Calculated properties

DFT (r2SCAN) gives the (121) face of orthorhombic yttrium(III) fluoride a surface energy γ of 0.85 J m⁻².
DFT (r2SCAN) gives the (100) surface of Nb3O7F in Cmm2 a surface energy γ of 0.45 J m⁻².
DFT (r2SCAN) gives the (001) face of GaMnNi₂ in I4/mmm (terminated by half a layer of MnGa over 2 Ni) a surface energy γ of 2.18 J m⁻².
r2SCAN+rVV10 predicts that the (13-3) face of Ga₂TeSe₂ in Cc has a surface energy γ of 0.52 J m⁻².
DFT (r2SCAN) predicts that the (010) surface of ZnMnS2 in Pmc21 has a surface energy γ of 0.48 J m⁻².
DFT (r2SCAN) predicts that the (112) face of Ni₂TbB₂C in I4/mmm (terminated by B over TbNi₂C) has a surface energy γ of 1.68 J m⁻².
DFT (LDA) gives the (001) face of InAuTe₂ in I-42m (t_film = 20.7 Å) (remark: doubtful: it includes the strain energy of another functional's geometry) a surface energy γ of 0.12 J m⁻².
r2SCAN+rVV10 predicts that the (001) face of SnCaTe₂ in C2/m has a surface energy γ of 0.44 J m⁻².